DFT results

r²SCAN run on hexagonal Mg3B4 (P6/mmm) finished: calculated bandgap = 0.00 eV
HSE run on CsCl-type caesium auride (Pm-3m) finished: E_form = -0.26 eV per atom